Task: estimate the DFT-HSE06 result for B8Na16O21 (P1).
Answer: total spin moment 0.00 μB per formula unit

Q: What does DFT-r2SCAN give for Cr4N3Zn (C2/m)?
A: The total spin moment is 0.00 μB per formula unit.

Task: estimate the r2SCAN+U result for CaFeLaO6W (P1).
Answer: total spin moment 0.00 μB per formula unit

Task: estimate the DFT-PBE result for Tl8V4Y (I4/mmm).
Answer: total spin moment 0.00 μB per formula unit

Q: What does DFT-PBEsol give for CrNbC2 (P4/mmm) (remark: another spin order may be lower)?
A: The total spin moment is 1.70 μB per formula unit.

Task: estimate the r2SCAN+rVV10 result for CuBSeS (Cc).
Answer: total spin moment 0.00 μB per formula unit

Q: What does DFT-r2SCAN give for KO9Sr2Ta3 (P63/mmc)?
A: The total spin moment is 0.00 μB per formula unit.

Task: estimate the DFT-PBEsol result for F8LaSb (Cccm).
Answer: total spin moment 0.00 μB per formula unit

Task: estimate the DFT-r2SCAN result for Na4TeO5 (P-1).
Answer: total spin moment 0.00 μB per formula unit

Task: estimate the r2SCAN+rVV10 result for rock-salt LaTe (Fm-3m).
Answer: total spin moment 0.00 μB per formula unit

Task: estimate the HSE06+D3 result for BiSbSe3 (Pnma).
Answer: total spin moment 0.00 μB per formula unit

Task: estimate the DFT-PBEsol result for AsC2Hf2PTa2 (P-6m2).
Answer: total spin moment 0.00 μB per formula unit

Task: estimate the DFT-r2SCAN result for AlCuSTe (Pmc21).
Answer: total spin moment 0.00 μB per formula unit

Q: What does DFT-r2SCAN give for CrS3Sm (Pnma) (remark: 4f moments left out)?
A: The total spin moment is 0.00 μB per formula unit.

Task: estimate the DFT-r2SCAN result for F8Li2NaPd (P2/m).
Answer: total spin moment 1.00 μB per formula unit

Q: What does DFT-r2SCAN give for tau-B6Ni23?
A: The total spin moment is 0.00 μB per formula unit.

Task: estimate the DFT-PBE result for CNbTi2Zn (P4/mmm).
Answer: total spin moment 0.00 μB per formula unit

Task: estimate the DFT-r2SCAN result for Al3Fe3Ir8Li2 (Pm-3m).
Answer: total spin moment 12.35 μB per formula unit

Task: estimate the DFT-PBE result for As2LaLi2 (I4/mmm).
Answer: total spin moment 0.00 μB per formula unit

Task: estimate the DFT-PBEsol result for Cr3NNb3 (Fd-3m).
Answer: total spin moment 0.00 μB per formula unit

Task: estimate the DFT-r2SCAN result for N2TiV (P4/mmm).
Answer: total spin moment 0.00 μB per formula unit

Q: What does DFT-r2SCAN give for LiCoAlSi (F-43m)?
A: The total spin moment is 0.00 μB per formula unit.

Q: What does DFT-r2SCAN give for spinel CdS4Sc2?
A: The total spin moment is 0.00 μB per formula unit.

Q: What does DFT-r2SCAN give for Ba2BiO6Y (R-3)?
A: The total spin moment is 0.00 μB per formula unit.